Ba2Mn2CuAlP4 (P42/nmc), transition: Néel | r2SCAN linear response | linear-response Curie–Weiss temperature Θ_CW -3068 K
Sr2CrRuO6 (R-3), transition: Curie | r2SCAN linear response | linear-response Curie–Weiss temperature Θ_CW -826 K | magnon bandwidth from linear-response theory 154 meV
Ag2MnZrS4 (Pm), transition: Néel | r2SCAN linear response | linear-response Curie–Weiss temperature Θ_CW -126 K | magnon bandwidth from linear-response theory 10 meV | spin-wave velocity v_sw from linear-response theory 7.5 km s⁻¹
Rb3VNF5 (I4/m), transition: Néel | r2SCAN linear response | linear-response Curie–Weiss temperature Θ_CW -917 K